DFT results

Fe3Ni4 in R3, No. 146 by r²SCAN+rVV10 -> spin polarisation near the Fermi level -66.64 %, largest spin moment on one atom 3.021 μB
Ni15IrGe4 in P4/mmm, No. 123, 193Ir nuclear gamma resonance (NGR) spectrum by r2SCAN -> isomer shift against Ir metal (Ir) 0.98 mm/s